Simulation summary

According to hybrid DFT (HSE06), a random alloy of Ni0.75Ge0.25O (Fm-3m) (remark: The cell didn't keep the structure that is given, since its atoms moved up to 1.4 Å from their sites and it was strained by 12%, so its values are those of a distorted form) has a theoretical band gap E_g of 1.24 eV.